Computed values

[r2SCAN + spin-orbit coupling] monoclinic Al₂Si₂O₇ [C2/c], p-type conduction: thermoelectric power at 600 K and a carrier density of 1e+18 cm⁻³ = 784 μV/K, thermoelectric power at 600 K and a carrier density of 1e+19 cm⁻³ = 585 μV/K, thermoelectric power at 600 K and a carrier density of 1e+20 cm⁻³ = 388 μV/K, thermoelectric power at 600 K and a carrier density of 1e+21 cm⁻³ = 196 μV/K
[r2SCAN+rVV10] GeTe2 [Ibam]: solar absorptivity of the opaque material = 67 %, VLT (10 nm film) = 43 %, spectral width of the hyperbolic regime = 0.00 eV, ⟨ε2^inter⟩ (800–2500 nm) = 4.1
[r2SCAN] Ca2Mg3Ir2 [C2/m]: spectral width of the hyperbolic regime = 0.00 eV, ⟨ε2^inter⟩ (800–2500 nm) = 37
[r2SCAN] Ho2Ni2In [P4/mbm]: density of electronic states at εF = 0.57 per eV per atom